Calculated properties

| crystal | space group | theory | remark | result |
|---|---|---|---|---|
| hexagonal Mn4SiC2As | P-6m2 | DFT-HSE06 | not the ground state; doubtful | unit-cell volume 100.6 Å³; number of formula units Z 1 |
| fluorite-type MgF2 | - | PET-OMAD-S (machine-learned potential) | - | unit-cell volume (12 atoms) 120.1 Å³ |
| tetragonal Ca3PBrCl2 | P4/mmm | DFT-HSE06 | - | unit-cell volume (Z = 1) 191.6 Å³ |
| DyMoB4 | Pbam | DFT-r2SCAN | - | unit-cell volume 253.0 Å³; number of atoms in the cell 24 |
| In3B3As4Sb2 | P3m1 | PET-OMat-S (machine-learned potential) | - | unit-cell volume 272.4 Å³; number of formula units Z 1 |
| monoclinic AlSrLiF6 | P21/c | DFT-r2SCAN | - | unit-cell volume (Z = 4) 428.8 Å³ |
| tetragonal CuTiGe | P4/nmm | DFT-r2SCAN | - | unit-cell volume 86.70 Å³; number of formula units Z 2 |
| orthorhombic InAl | Imma | DFT-PBE | - | unit-cell volume 356.9 Å³; number of atoms in the cell 16 |
| rhombohedral Pt3TeSe5 | R3 | r2SCAN+D3(BJ) | - | unit-cell volume (hexagonal axes, 27 atoms) 580.0 Å³ |
| orthorhombic AlCuAg2 | Pmmm | DFT-PBEsol | - | unit-cell volume 59.55 Å³; number of atoms in the cell 4; volume per atom 14.89 Å³ |
| TiVPd2Ga2 | P63/mmc | DFT-r2SCAN | - | unit-cell volume (12 atoms) 182.8 Å³ |
| stannite-type ZnCu2GeSe4 | - | DFT-r2SCAN | - | unit-cell volume 348.2 Å³; number of formula units Z 2 |
| hexagonal InLiC12 | P6/mmm | GFN1-xTB (tight binding) | - | unit-cell volume (Z = 1) 152.2 Å³ |
| tetragonal HfTi2CN2 | I4/mmm | SevenNet-l3i5 (machine-learned potential) | - | unit-cell volume 128.1 Å³; number of formula units Z 2 |
| orthorhombic IrRbO3 | Cmcm | DFT-r2SCAN | - | unit-cell volume (20 atoms) 277.6 Å³ |
| parawollastonite (CaSiO3) | P21/c | DFT-r2SCAN | - | unit-cell volume (Z = 12) 795.0 Å³ |